DFT results

Nd3MnGaS7 (space group P63) / DFT-r2SCAN / conventional cell volume (Z = 2) 534.2 Å³ / volume per atom 22.26 Å³
Li2CN2 (space group I4/mmm) / DFT-HSE06 / unit cell volume (10 atoms) 116.6 Å³
orthorhombic Ag3Cu3Sn2 (space group Pmm2) / MACE-MPA-0 (machine-learned potential) / conventional cell volume (8 atoms) 136.5 Å³
cubic Mg3ZnS4 (space group P-43m) / DFT-PBEsol / unit cell volume 173.5 Å³ / number of atoms in the cell 8
tetragonal GeSc2Se2Te2 (space group I-4m2) / DFT (LDA) / unit cell volume (14 atoms) 344.2 Å³
rhombohedral SrLa2HfO6 (space group R3) / DFT-r2SCAN / cell volume (hexagonal axes, Z = 3) 476.7 Å³
AgGaMo2O8 (space group C2/c) / DFT-r2SCAN / cell volume V (Z = 4) 552.0 Å³
LaGaGeO5 (space group Pbam) / DFT-r2SCAN / volume of the conventional unit cell (Z = 4) 382.7 Å³
HfNb2Cu (space group P4/mmm) / PET-OMat-S (machine-learned potential) / unit-cell volume 71.01 Å³ / number of formula units Z 1 / volume per atom 17.75 Å³
UB4 (space group P4/mbm) / r2SCAN+D4 / volume of the conventional unit cell 199.8 Å³ / number of formula units Z 4 / volume per atom 9.990 Å³
Ba2Sn17 (space group Fd-3m) / DFT-r2SCAN / unit cell volume (152 atoms) 5911 Å³
monoclinic Sr4Sn2Sb3P (space group Cm) / DFT-r2SCAN / unit-cell volume 668.3 Å³ / number of formula units Z 2 / volume per atom 33.41 Å³
tetragonal MgScNO (space group P4/mmm) / DFT-r2SCAN / cell volume V (Z = 1) 42.41 Å³
tetragonal LiBiGeS4 (space group P4/nnc) / r2SCAN+rVV10 / unit cell volume 630.3 Å³ / number of atoms in the cell 28 / volume per atom 22.51 Å³
Ru4SiP (space group Pmc21) / DFT-r2SCAN / volume of the unit cell (12 atoms) 158.4 Å³
triclinic CuNi2Ge4O12 (space group P-1) / r2SCAN+U / volume of the unit cell 215.7 Å³ / number of formula units Z 1
tetragonal Cu2InBS4 (space group I-4) / DFT-HSE06 / unit cell volume (16 atoms) 283.2 Å³
layered cesium antimony iodide / r2SCAN+D4 / unit cell volume 648.6 Å³ / number of atoms in the cell 14 / volume per atom 46.33 Å³
rhombohedral Cd2MnPuO6 (space group R-3) / r2SCAN+U / unit cell volume (hexagonal axes) 376.5 Å³ / number of formula units Z 3 / volume per atom 12.55 Å³
IrPt (space group P4/mmm) / DFT-PBEsol / cell volume V (2 atoms) 29.01 Å³ / volume per atom 14.51 Å³
tetragonal AgIn3As2Se2 (space group P-4m2) / DFT-HSE06 / volume of the unit cell 227.2 Å³ / number of atoms in the cell 8
monoclinic Pb4SSeTe2 (space group C2) / DFT-PBE / unit cell volume 1040 Å³ / number of formula units Z 4 / volume per atom 32.50 Å³
cubic InGeSb (space group P2_13) / BEEF-vdW / unit cell volume (Z = 4) 348.2 Å³ / volume per atom 29.02 Å³
monoclinic Ca5(BO3)3F (space group Cm) / HSE06+D3 / volume of the unit cell 442.8 Å³ / number of atoms in the cell 36